DFT results

compound & symmetry & case & functional & result \\
\hline
monoclinic Ga$_2$S$_3$ & - & -1% uniaxial strain along [010] & PET-OMat-S (machine-learned potential) & lowest zone-centre optic mode frequency (negative when imaginary) 73.25 cm^-1 \\
MgCdCs$_2$I$_2$Br$_4$ & I4/mmm & - & GGA-PBEsol & lowest zone-centre optic mode frequency (negative when imaginary) -26.16 cm^-1 \\
Zn$_2$SiO$_4$ & I-42m & - & vdW-DF & lowest zone-centre optic mode frequency (negative when imaginary) 132.2 cm^-1 \\
SnGe$_3$Si$_2$N$_8$ & R3m & - & GGA-PBEsol & lowest zone-centre optic mode frequency (negative when imaginary) 141.9 cm^-1; orientationally averaged electronic relative permittivity ε$_r$,∞ 6.661; average lattice thermal conductivity at room temperature 21.75 W/m-K; phonon thermal conductivity perpendicular to the c-axis at room temperature 21.57 W/m-K; c-axis lattice thermal conductivity at room temperature 22.11 W/m-K; κ$_l$,avg (300 K, no isotope scattering) 22.63 W/m-K \\
CuAuAgSbSe$_4$ & P222 & on the lattice of AgAuCuSbTe4 & PET-MAD-S 1.6 (machine-learned potential) & lowest zone-centre optic mode frequency (negative when imaginary) -39.27 cm^-1 \\
Y-Zn-In compound Y$_2$ZnIn & Fm-3m & - & GGA-PBEsol & lowest zone-centre optic mode frequency (negative when imaginary) 109.2 cm^-1 \\
titanium molybdenum silicide TiMoSi & P4/nmm & - & HISS & lowest zone-centre optic mode frequency (negative when imaginary) 140.5 cm^-1 \\
ordered W$_{0.5}$Mo$_{0.5}$Pt & P4/mmm & on the lattice of WMoRh2 & GGA-PBEsol & lowest zone-centre optic mode frequency (negative when imaginary) 109.9 cm^-1 \\